Formula & Space group & Theory & Result \\
\hline
RhSn & P2_13 & HISS & unit cell volume 133.1 Å³; number of atoms in the cell 8 \\
Cs2ScInBr6 & R-3 & DFT-PBEsol & cell volume (hexagonal axes) 1096 Å³; number of atoms in the cell 30; volume per atom 36.54 Å³ \\